When NiPt3 in No. 123 is calculated with r²SCAN, the isochoric heat capacity (50 K) is 36.4 J/(mol K), the isochoric heat capacity (100 K) is 71.2 J/(mol K), the isochoric heat capacity (200 K) is 90.8 J/(mol K), the isochoric heat capacity (298 K) is 95.6 J/(mol K), the isochoric heat capacity (600 K) is 98.8 J/(mol K) and the isochoric heat capacity (1000 K) is 99.2 J/(mol K).